Calculations on Cs2PtSb2 (Cmcm, no. 63) with r2SCAN+rVV10 yield a ΔE_f of -0.6 eV/atom. Calculations on Al7BN8 (Cm) with DFT-r2SCAN yield a ΔE_f of -1.5 eV/atom.